First-principles data

| formula | space group | method | result |
|---|---|---|---|
| LaRuIrSi2 | I-4m2 | r²SCAN | electric field gradient Vzz at Si 2.35 ×10²¹ V/m²; Si-site field-gradient asymmetry parameter 0.30 |
| monoclinic ZrSnGe2O7 | C2, monoclinic | r²SCAN | electric field gradient Vzz at Ge 4.30 ×10²¹ V/m²; Ge-site field-gradient asymmetry parameter 0.38; size of the Ge NMR quadrupolar coupling CQ 20.4 MHz; Ge NQR frequency ν_NQR (highest line) 3.36 MHz |
| orthorhombic La4GaSiN | Cmcm, orthorhombic | r²SCAN | electric field gradient Vzz at Ga -0.68 ×10²¹ V/m²; Ga-site field-gradient asymmetry parameter 0.34; size of the Ga NMR quadrupolar coupling CQ 2.80 MHz; Ga NQR frequency ν_NQR (highest line) 1.42 MHz; electric field gradient Vzz at Si -2.84 ×10²¹ V/m²; Si-site field-gradient asymmetry parameter 0.23 |
| trigonal SrInIO6 | P-31c, trigonal | r²SCAN | electric field gradient Vzz at Sr -2.71 ×10²¹ V/m²; Sr-site field-gradient asymmetry parameter 0.00; size of the Sr NMR quadrupolar coupling CQ 20.0 MHz; Sr NQR frequency ν_NQR (highest line) 3.33 MHz; electric field gradient Vzz at In 7.92 ×10²¹ V/m²; In-site field-gradient asymmetry parameter 0.00 |
| monoclinic KCaBO3 | C2/m, monoclinic | r²SCAN | electric field gradient Vzz at Ca 2.70 ×10²¹ V/m²; Ca-site field-gradient asymmetry parameter 0.10; size of the Ca NMR quadrupolar coupling CQ 2.66 MHz; Ca NQR frequency ν_NQR (highest line) 0.569 MHz; electric field gradient Vzz at B 2.65 ×10²¹ V/m²; B-site field-gradient asymmetry parameter 0.02 |
| hexagonal Zr2Cu3Zn | P6_3/mmc, hexagonal | r²SCAN | electric field gradient Vzz at Zr -0.32 ×10²¹ V/m²; Zr-site field-gradient asymmetry parameter 0.00; size of the Zr NMR quadrupolar coupling CQ 1.36 MHz; Zr NQR frequency ν_NQR (highest line) 0.408 MHz; electric field gradient Vzz at Cu 0.80 ×10²¹ V/m²; Cu-site field-gradient asymmetry parameter 0.72 |
| monoclinic CaGd2Po4 | P2/m, monoclinic | r2SCAN+rVV10 | electric field gradient Vzz at Ca -0.94 ×10²¹ V/m²; Ca-site field-gradient asymmetry parameter 0.11; size of the Ca NMR quadrupolar coupling CQ 0.923 MHz; Ca NQR frequency ν_NQR (highest line) 0.198 MHz |
| tetragonal Sr2Zn5Ga3 | P-4m2, tetragonal | r²SCAN | electric field gradient Vzz at Sr 2.22 ×10²¹ V/m²; Sr-site field-gradient asymmetry parameter 0.48; size of the Sr NMR quadrupolar coupling CQ 16.3 MHz; Sr NQR frequency ν_NQR (highest line) 2.67 MHz |
| Sr2ScSb2 | Ibam | r2SCAN+rVV10 | electric field gradient Vzz at Sr 2.06 ×10²¹ V/m²; Sr-site field-gradient asymmetry parameter 0.43; size of the Sr NMR quadrupolar coupling CQ 15.2 MHz; Sr NQR frequency ν_NQR (highest line) 2.49 MHz; electric field gradient Vzz at Sc -3.26 ×10²¹ V/m²; Sc-site field-gradient asymmetry parameter 0.68 |
| monoclinic SrAs3 | C2/m, monoclinic | r2SCAN+rVV10 | electric field gradient Vzz at Sr 3.33 ×10²¹ V/m²; Sr-site field-gradient asymmetry parameter 0.60; size of the Sr NMR quadrupolar coupling CQ 24.6 MHz; Sr NQR frequency ν_NQR (highest line) 3.97 MHz |
| trigonal CaCdCoF6 | P-31c, trigonal | r2SCAN+U | electric field gradient Vzz at Co 9.58 ×10²¹ V/m²; Co-site field-gradient asymmetry parameter 0.00; size of the Co NMR quadrupolar coupling CQ 97.3 MHz; Co NQR frequency ν_NQR (highest line) 20.9 MHz; electric field gradient Vzz at F 7.01 ×10²¹ V/m²; F-site field-gradient asymmetry parameter 0.60 |
| monoclinic Zn4ZrTiO8 | C2/m, monoclinic | r²SCAN | electric field gradient Vzz at Zr 7.79 ×10²¹ V/m²; Zr-site field-gradient asymmetry parameter 0.28; size of the Zr NMR quadrupolar coupling CQ 33.2 MHz; Zr NQR frequency ν_NQR (highest line) 9.80 MHz; electric field gradient Vzz at Ti -2.98 ×10²¹ V/m²; Ti-site field-gradient asymmetry parameter 0.20 |
| trigonal Zr4CNS2 | P-3m1, trigonal | r²SCAN | electric field gradient Vzz at S 2.92 ×10²¹ V/m²; S-site field-gradient asymmetry parameter 0.00; size of the S NMR quadrupolar coupling CQ 4.90 MHz; S NQR frequency ν_NQR (highest line) 2.45 MHz |
| monoclinic Ba2Ga3Al | Cm, monoclinic | r²SCAN | electric field gradient Vzz at Al 0.43 ×10²¹ V/m²; Al-site field-gradient asymmetry parameter 0.80; size of the Al NMR quadrupolar coupling CQ 1.54 MHz; Al NQR frequency ν_NQR (highest line) 0.420 MHz |
| monoclinic C22H14BrN3 | Cc, monoclinic | r2SCAN+rVV10 | electric field gradient Vzz at Br 73.3 ×10²¹ V/m²; Br-site field-gradient asymmetry parameter 0.10; size of the Br NMR quadrupolar coupling CQ 547 MHz; Br NQR frequency ν_NQR (highest line) 274 MHz |
| hexagonal Nb3Te4 | P6_3/m, hexagonal | r2SCAN+rVV10 | electric field gradient Vzz at Nb -3.42 ×10²¹ V/m²; Nb-site field-gradient asymmetry parameter 0.53; size of the Nb NMR quadrupolar coupling CQ 26.5 MHz; Nb NQR frequency ν_NQR (highest line) 4.31 MHz |